Task: estimate the r2SCAN+rVV10 result for a film of ZnTe(110) [F-43m] on BaAgP(10-12) [P6₃/mmc].
Answer: work of separation per unit area 0.96 J m-2, shortest distance across the interface 2.33 Å and interface dipole Δ 1.80 eV

Task: estimate the r2SCAN+rVV10 result for a film of Ti₂AlN(0001) [P6₃/mmc] on La₄Ti₃O₁₂(01-12) [R-3] (remark: this method failed a lab check: work of separation).
Answer: work of separation per unit area 1.74 J m-2

Task: estimate the r2SCAN+rVV10 result for a film of Sr₂Ru₃O₁₀(10-1) [C2/m] on Ge(100) [Fd-3m] (remark: this method failed a lab check: work of separation).
Answer: work of separation per unit area 2.32 J m-2

Task: estimate the r2SCAN+rVV10 result for a film of TaNi₂(112) [I4/mmm] on TiC(100) [Fm-3m], coincidence cell 2.
Answer: work of separation per unit area 4.59 J m-2, shortest distance across the interface 1.88 Å and work function of TaNi₂ minus that of TiC -0.792 eV